Compound, Symmetry, Theory, Result
RbKReBr6 (rubidium potassium rhenium bromide), P-31c, r2SCAN+rVV10, formation energy relative to the convex hull 98 meV per atom; energy of cohesion 3.17 eV per atom; density 4.14 g/cm3; formation enthalpy with spin-orbit coupling -1.092 eV per atom
Sr2LaNpO6 (strontium lanthanum neptunium oxide), P21/c, r2SCAN+U, main component Vzz of the EFG tensor at Sr -6.33 ×10²¹ V/m²; EFG asymmetry parameter η at the Sr site 0.55; size of the Sr NMR quadrupolar coupling CQ 46.7 MHz; maximum strontium nuclear quadrupole resonance (NQR) frequency 7.59 MHz; main component Vzz of the EFG tensor at La 6.95 ×10²¹ V/m²; EFG asymmetry parameter η at the La site 0.80
NbSeS, R3m, r2SCAN+rVV10, average volume of niobium atoms by Bader partitioning 13.2 Å³; average volume of selenium atoms by Bader partitioning 25.9 Å³; average volume of sulfur atoms by Bader partitioning 23.8 Å³
InPd7Sb2As2, I4/mmm, r²SCAN, D(EF) with spin-orbit interaction 0.34 per eV per atom